trigonal La₂O₂S(011̄1) on orthorhombic Sr₂Si(001)
functional: r2SCAN+rVV10
work of separation: 0.64 J m⁻²
shortest distance across the interface: 2.39 Å
interface dipole barrier: 0.15 eV